| compound | symmetry | functional | remark | magnetic moment [μB/formula unit] |
|---|---|---|---|---|
| Zr36Ga18N19 | P-6m2, #187 | r²SCAN | - | 0.00 |
| Zn2FeIrO6 | P2_1/c, #14 | r²SCAN+U | - | 3.0 |
| EuTl3 | P63/mmc | r²SCAN+rVV10 | - | 0.00 |
| Mg6NiGe2H6 | P-3m1, #164 | r²SCAN | the magnetic order is undecided | 0.00 |
| SrCuAtO6 | P312, #149 | r²SCAN | - | 0.00 |
| shandite Co3Sn2S2 | - | rVV10 | - | 1.00 |
| Sc4ZnC2S | P-6m2 | r²SCAN | - | 0.00 |
| Ni2SiO4 | Fd-3m | r²SCAN | - | 0.00 |
| CsCl-type LuCd | - | r²SCAN | - | 0.00 |
| ZrCo2Al | I4/mmm, #139 | rVV10 | another spin order may be lower | 1.00 |
| TiNbMoAl3Si3 | Fdd2, #43 | r²SCAN | - | 0.00 |
| Ag3Mg4In2AlS10 | C2, #5 | r²SCAN | - | 0.00 |
| Ba3Sn8 | P-3m1, #164 | LDA | - | 0.00 |
| Cd2TiTe4 | I-4, #82 | r²SCAN+rVV10 | - | 0.00 |
| RuIrCo4 | C2/m, #12 | AM05 | another spin order may be lower | 7.66 |
| K3RhO4 | I4/mmm, #139 | r²SCAN | another spin order may be lower | 2.0 |
| Ti15Sn4WO40 | P1, #1 | r²SCANh | - | 0.00 |
| Y3Ni4Si4 | Immm, #71 | r²SCAN | - | 0.00 |
| SrMg5EuSi3 | P4mm, #99 | PBE+U | another spin order may be lower | 7.12 |
| TiNI | Pmmn, #59 | PBE | - | 0.00 |
| Mn7Fe3 | P21 | r²SCAN | the magnetic order is undecided | 10.54 |
| Ni7Al | I4/mmm, #139 | HSE12 | doubtful: the cell isn't fully relaxed | 5.47 |
| La5NSe4 | P-1, #2 | r²SCAN | - | 0.00 |
| FeCuSn | Cmcm, #63 | HSEsol | - | 0.00 |
| SrAuGa | Pnma, #62 | r²SCAN | - | 0.00 |
| Mn2IrO4 | Cmmm, #65 | BLYP | another spin order may be lower | 8.84 |
| Ga4SnSb2Te | I-4, #82 | HSE06 | - | 0.00 |
| Ce3O2N2Te | P-4m2, #115 | r²SCAN | - | 0.00 |
| Sr2Rh2Ir | Immm, #71 | r²SCAN | - | 0.00 |
| Be2Ge3O8 | P2/m, #10 | r²SCAN | - | 0.00 |
| Au2GaBO4 | I-4, #82 | r²SCAN | - | 0.00 |
| monoclinic HfO2 | P2_1/c, #14 | r²SCAN | - | 0.00 |